TiW in Pmm2 by SCAN → conventional cell volume 128.6 Å³, number of atoms in the cell 8
CeZnN2 in R-3m by r²SCAN → conventional cell volume (hexagonal axes) 203.6 Å³, number of formula units Z 3
K<sub>2</sub>TaSbO<sub>6</sub> in Fm-3m, no. 225 by SevenNet-l3i5 (machine-learned potential) → conventional cell volume 519.0 Å³, number of atoms in the cell 40, volume per atom 12.98 Å³
MgTe in F-43m by LDA → conventional cell volume (8 atoms) 259.9 Å³, volume per atom 32.49 Å³